{"formula": "HfGe2O6", "sg": "C2/c", "case": "missing O atom, 8f site, fractional coordinates 0.13, 0.49, 0.95", "xc": "r2SCAN with HSE06 band edges", "unpaired electrons (charge +2)": 0.00, "unpaired electrons (charge 0)": 0.00, "unpaired electrons (charge -1)": 1, "unpaired electrons (charge -2)": 0.00}
{"formula": "FeAsS (iron sulfarsenide)", "sg": "P2_1/c", "case": "missing Fe atom", "xc": "r2SCAN with HSE06 band edges", "remark": "further charges may be stable", "unpaired electrons (charge +1)": 1, "unpaired electrons (charge -1)": 1}